r2SCAN gives CuBSeS (space group I2_12_12_1) a largest longitudinal piezoelectric stress constant of 0.09 C m⁻², a longitudinal piezoelectric d constant maximised over direction of 0.5 pC/N, a maximum piezoelectric strain constant in shear of 2.3 pC/N, an absolute value of the hydrostatic piezoelectric charge coefficient of 0.0 pC/N, a largest longitudinal open-circuit electric field per unit uniaxial stress of 6.5 mV m/N and a largest electromechanical coupling k_t² of 0.0 %.

r2SCAN gives hafnium molybdenum germanide (HfMoGe) (space group Pnma) (remark: metallic, and in good metals electrons carry most of the heat) a bulk-to-shear modulus ratio of 1.85, a longitudinal wave velocity of 5.36 km/s, a sound velocity v_T (shear mode) of 3.00 km/s, a v_m of 3.34 km/s, a Debye characteristic temperature of 386 K and a glass limit of κ_lat of 0.95 W/m·K.

r2SCAN predicts that zinc mercury telluride (Zn2HgTe3) (space group P1) ([001] axis strained uniaxially by -2.4%) has a unit-cell edge length a of 4.388 angstrom, a unit-cell parameter b of 7.784 angstrom, a c-axis length of 10.53 angstrom, a density ρ of 7.152 g cm⁻³, an average nearest-neighbor distance of 2.666 angstrom and a distance from mercury to the closest atom in its first coordination shell of 2.733 angstrom.

r2SCAN predicts that Ra3Cr2H12 (space group P-3m1) has a ΔE_hull of 0.0 meV per atom, an E_coh of 2.71 eV atom⁻¹, a density ρ of 5.17 g cm⁻³ and a formation energy E_f calculated with spin–orbit coupling (SOC) of -0.390 eV atom⁻¹.

r2SCAN+rVV10 with HSE06 band edges predicts that fluorine incorporated on the sulfur sublattice in Mg2Ga2SeS4 (space group P-3m1) (Wyckoff 2d, x = 1/3, y = 2/3, z = 0.81) has a number of unpaired electrons (q = +1) of 0.00, a number of unpaired electrons (q = 0) of 1 and a number of unpaired electrons (q = -1) of 0.00.

r2SCAN gives ZrTiZn17 intermetallic (space group R3m) a Zr 4d orbital occupancy per atom of 3.9, an occupied Zr 4d band centre relative to E_F of -1.98 eV, a Ti 3d orbital occupancy per atom of 3.3, an occupied Ti 3d band centre relative to E_F of -1.32 eV, a Zn 3d orbital occupancy per atom of 10 and an occupied Zn 3d band centre relative to E_F of -8.03 eV.

r2SCAN+rVV10 predicts that Rb2AgCdBr5 (space group Cmc21) has a first moment of the normalized rubidium partial phonon density of states of 75 cm^-1, a first moment of the normalized silver partial phonon density of states of 68 cm^-1, a first moment of the normalized cadmium partial phonon density of states of 87 cm^-1 and a first moment of the normalized bromine partial phonon density of states of 95 cm^-1.

EAM (force field) gives Pt7Pd (space group Fm-3m) a longitudinal sound velocity v_l (polycrystalline) of 4.255 km/s, a v_t (polycrystal) of 1.763 km/s and a Debye temperature (elastic) of 240.9 K.

PBEsol gives rubidium sodium fluoride (RbNa2F3) (space group Immm) a theoretical energy band gap of 5.58 eV.

r2SCAN+rVV10 shifted to the HSE06 gap predicts that CsN2H5S2O6 (space group P212121) has a refractive index extrapolated to infinite wavelength of 1.57, a high-frequency dielectric constant ε_∞ of 2.48, a refractive index at 589 nm of 1.59, a birefringence Δn at long wavelengths of 0.029, a birefringence Δn at 589 nm of 0.030 and a constringence of 78.

r2SCAN predicts that Ca8Pd3Au2 intermetallic (space group Cmmm) has an imaginary part of the interband dielectric function at 0.5 eV of 50, an imaginary part of the interband dielectric function at 0.75 eV of 45, an imaginary part of the interband dielectric function at 1 eV of 36, an imaginary part of the interband dielectric function at 1.25 eV of 30, an imaginary part of the interband dielectric function at 1.5 eV of 23 and an imaginary part of the interband dielectric function at 2 eV of 9.7.

r2SCAN+rVV10 gives BaSe2S (space group P-42_1m) a magnetization M of 0.00 Bohr magnetons per atom.

r2SCAN predicts that lithium copper sulfide (Li5CuS3) (space group C2/c) has an effective mass of electrons along the crystallographic c axis of 0.29 mₑ, an effective electron mass in the b direction of 0.48 mₑ and an effective electron mass along a* of 0.50 mₑ.

r2SCAN + spin-orbit coupling gives ordered K1.5Li0.5CdH4 (space group P-3m1) a VB spin splitting of 0.00 meV, a linear-in-k valence-band spin-splitting parameter of 0.00 eV Å, a SOC-induced conduction-band spin splitting of 0.00 meV and a linear spin-splitting coefficient of the conduction band of 0.00 eV Å.

HSE06 gives Gd2SnAt2 (space group P-3m1) a theoretical monolayer band gap of 0.36 eV.

r2SCAN predicts that potassium silver fluoride (KAgF3) (space group Pnma) has a magnetization M of 0.00 Bohr magnetons per atom.